{"formula": "Ti₂Rh₂In", "sg": "P4/mbm, No. 127", "xc": "DFT (r2SCAN)", "average partial charge on titanium by Bader partitioning [e]": 1.44, "average partial charge on rhodium by Bader partitioning [e]": -1.43, "average partial charge on indium by Bader partitioning [e]": -0.02}
{"formula": "LaMg₆Zn₄", "sg": "P-6m2, No. 187", "xc": "DFT (r2SCAN)", "interband ε2 at 0.5 eV": 68, "interband ε2 at 0.75 eV": 68, "interband ε2 at 1 eV": 51, "interband ε2 at 1.25 eV": 40, "interband ε2 at 1.5 eV": 35, "interband ε2 at 2 eV": 22}
{"formula": "Ba₂PdAu₃Sb₄", "sg": "P-4m2, No. 115", "xc": "r²SCAN+rVV10", "N(EF) with SOC [per eV per atom]": 0.39}
{"formula": "Ag₂Al₂TeSe₃", "sg": "C2, No. 5", "case": "at 300 K", "xc": "r²SCAN+rVV10", "frequency at which the normalised accumulated lattice thermal conductivity reaches 50% [1/cm]": 32, "frequency at which the normalised accumulated lattice thermal conductivity reaches 90% [1/cm]": 112}
{"formula": "Mo₃Al₂Si₄", "sg": "C2, No. 5", "xc": "DFT (r2SCAN)", "ΔEf [eV/atom]": -0.44}
{"formula": "GeSi₂C₂Sn", "sg": "P3m1, No. 156", "xc": "DFT (r2SCAN)", "lattice parameter a [Å]": 3.503, "cell length c [Å]": 8.790, "ρ_calc [g/cm³]": 4.827, "avg. NN distance rNN [Å]": 2.060, "minimum first-shell coordination distance d_min of Sn [Å]": 2.163, "d_max from Sn to its first coordination shell [Å]": 2.219}
{"formula": "Ti2FeIr2CuGa2", "sg": "I-4", "xc": "DFT (r2SCAN)", "remark": "doubtful: it includes the strain energy of another functional's geometry", "ΔEf [eV/atom]": -0.55}
{"formula": "Cd₃ZnSe₄", "sg": "Amm2, No. 38", "xc": "DFT-PBEsol", "computed direct band gap [eV]": 0.532}